At the r²SCAN+rVV10 level, the (11-20) surface of Cd2SeS in P3m1 (ending in Cd2SeS over Cd2SeS) shows a tensile surface stress averaged over directions of 0.3 N/m.

At the r²SCAN+rVV10 level, the monoclinic Ba3Zn2P4(20-1) surface in C2/m (terminated by a half-occupied layer of Ba over P) shows a tensile surface stress averaged over directions of 0.5 N/m.

According to DFT (r2SCAN), the (110) surface of V2B3 in Cmcm (ending in V over V and B) has a tensile surface stress averaged over directions of 2.0 N/m.

According to DFT (r2SCAN), the monoclinic TlTi5Se8(010) surface in C2/m (terminated by TlTi5Se8 over TlTi5Se8) has a tensile surface stress averaged over directions of 0.0 N/m.

At the DFT (r2SCAN) level, the (103) surface of tetragonal Ba2YCu3O6 in P4/mmm (ending in O over O and O) shows a tensile surface stress averaged over directions of 0.8 N/m.

At the DFT (r2SCAN) level, the tetragonal LaPd2Ge2(001) surface in I4/mmm (terminated by a half-occupied layer of La over Ge) shows a tensile surface stress averaged over directions of 1.0 N/m.

According to DFT (r2SCAN), the monoclinic Cu2CdSiSe2S2(101) surface in C2 (terminated by Cu2CdSiSe2S2 over Cu2CdSiSe2S2) has a tensile surface stress averaged over directions of 0.4 N/m.

According to DFT (r2SCAN), the tetragonal ErFe2Ge2(101) surface in I4/mmm (terminated by a half-occupied layer of Er over Fe) has a tensile surface stress averaged over directions of -0.1 N/m.

According to DFT (r2SCAN), the cubic Zr3TaC4(110) surface in Pm-3m (terminated by a half-occupied layer of Zr2C2 over ZrTaC2) has a tensile surface stress averaged over directions of 0.9 N/m.

According to DFT (r2SCAN), the α-La2W2O9(001) surface (terminated by O over O and O) has a tensile surface stress averaged over directions of 1.1 N/m.

According to DFT (r2SCAN), the (001) surface of LaPt2Ge2 in P21/c (ending in Pt over LaPtGe) has a tensile surface stress averaged over directions of 2.4 N/m.

At the DFT (r2SCAN) level, the (0001) surface of Y2Rh3Ge in R-3m (ending in half a plane of Ge over Y) shows a tensile surface stress averaged over directions of 3.6 N/m.

According to DFT (r2SCAN), the NiAs-type VP(10-11) surface (terminated by a half-occupied layer of V over P) has a tensile surface stress averaged over directions of 0.3 N/m.

At the DFT (r2SCAN) level, the (10-10) surface of ScRu2 in P63/mmc (ending in Sc2Ru over 2 Ru) shows a tensile surface stress averaged over directions of 3.0 N/m.

According to DFT (r2SCAN), the orthorhombic Na2CdCl4(010) surface in Pbam (terminated by Cl over Na) has a tensile surface stress averaged over directions of -0.2 N/m.

According to DFT (r2SCAN), the zeta-CoZn13(001) surface (terminated by a half-occupied layer of Zn over Zn and 2 Zn) has a tensile surface stress averaged over directions of 1.4 N/m.

At the DFT (r2SCAN) level, the monoclinic Sc5SiSe5(010) surface in C2/m (terminated by Sc5SiSe5 over Sc5SiSe5) shows a tensile surface stress averaged over directions of 1.3 N/m.

According to r²SCAN+rVV10, the tetragonal TeSe(110) surface in I4/mmm (terminated by TeSe over TeSe) has a tensile surface stress averaged over directions of 0.6 N/m.

According to DFT (r2SCAN), the (11-1) surface of CaCoN3 in C2/m (ending in N over N and CaCoN) has a tensile surface stress averaged over directions of -0.2 N/m.

At the r²SCAN+rVV10 level, the beta-HgS(110) surface (terminated by a half-occupied layer of HgS over HgS) shows a tensile surface stress averaged over directions of 0.4 N/m.

At the DFT (r2SCAN) level, the tetragonal CoPd2Pt2(103) surface in I4/mmm (terminated by a half-occupied layer of Co over Pt) shows a tensile surface stress averaged over directions of 2.3 N/m.

According to DFT (r2SCAN), the orthorhombic Gd4GeO8(100) surface in Pnma (terminated by 2 O over Gd and Ge) has a tensile surface stress averaged over directions of -0.5 N/m.

According to DFT (r2SCAN), the (10-10) surface of MoNiP2 in P63/mmc (ending in P over MoNi) has a tensile surface stress averaged over directions of 1.4 N/m.

According to r²SCAN+rVV10, the monoclinic LaAs2(102) surface in P21/c (terminated by LaAs2 over LaAs2) has a tensile surface stress averaged over directions of 0.7 N/m.